formula & symmetry & system & theory & remark & result \\
\hline
tetragonal NaLi2SeCl & I4mm & - & vdW-DF2 & - & lowest Γ-point phonon frequency excluding acoustic modes (imaginary reported as negative) 83.61 1/cm \\
monoclinic Ti2V4Zn3N3 & C2/c & - & r²SCAN & - & unscreened plasma frequency 2.10 eV; root mean square (RMS) electron velocity on the Fermi surface 1.93 ×10⁵ m/s; product of resistivity and mean free path 23.4 ×10⁻¹⁶ Ω m²; ω_p,min 1.98 eV; largest principal plasma frequency 2.20 eV; ρλ product along the best axis 22.0 ×10⁻¹⁶ Ω m² \\
Mn3Rh4Sb & I4/mmm & - & r²SCAN & - & C11 322 GPa; C12 96.9 GPa; C13 139 GPa; C33 273 GPa; C44 113 GPa; C66 62.0 GPa \\
PdP2O6 & Pmna & +3% uniaxial strain along [100] & r²SCAN & - & theoretical smallest valence-to-conduction band gap at the same k-point 2.127 eV \\
Cd8Te7Se & F-43m & holes & r2SCAN+SOC & The undoped crystal's own electrons and holes change the coefficient by 10 μV/K or more up to 10¹⁸ per cm³ at 900 K, and the second set's often at heavier doping and lower temperature too. Those values hang on the gap, and on giving electrons and holes the same relaxation time. r2SCAN usually makes a gap too narrow. HSE06 gives these bands a gap of 1.12 eV & max. power factor/τ (T = 300 K) 5.8 ×10¹⁰ W/(m K² s); max. power factor/τ (T = 600 K) 16 ×10¹⁰ W/(m K² s); max. power factor/τ (T = 900 K) 27 ×10¹⁰ W/(m K² s) \\
tetragonal ZrCuGe2 & P4/nmm & - & r²SCAN & - & unsigned quadrupole coupling constant (QCC) of Cu 5.20 MHz; max. NQR freq. (Cu) 2.60 MHz \\
thiospinel NiRh2S4(110) surface & - & top layer Rh0.25S0.5 (out of RhS2), then NiRhS2 & r²SCAN & - & work function Φ 5.37 eV \\
hexagonal Hf6NiSb2 & P-62m & - & r²SCAN & - & λ_e-ph 0.36; Σλ_ν/λ for the three lowest phonon branches (ν = 1–3) 28 %; superconducting transition temperature 0.00 K; anisotropic superconducting transition temperature 0.13 K; renormalized Sommerfeld coefficient γ_0(1 + λ_ep) 16 mJ/(K² mol of formula units); total DOS at the Fermi level (both spins) 0.56 per eV per atom \\
tetragonal Li2Cu2O(SO4)2 & P42 & - & r²SCAN & - & elastic shear modulus 25.7 GPa; E 63.8 GPa; Poisson's ratio ν 0.24; density 3.31 g/cc; bulk modulus 37.3 GPa; A^U 1.0 \\
tetragonal Dy5Ni2Sb & I4/mcm & - & r²SCAN & - & bulk modulus 69 GPa \\
trigonal CsRbNpBr6 & P-31c & - & r2SCAN+U & - & average net Bader charge per Cs atom 0.88 e; average net Bader charge per Rb atom 0.88 e; average net Bader charge per Np atom 2.19 e; average net Bader charge per Br atom -0.66 e \\
orthorhombic Pd3Au13 & Amm2 & - & r²SCAN & - & theoretical bandgap energy 0.00 eV \\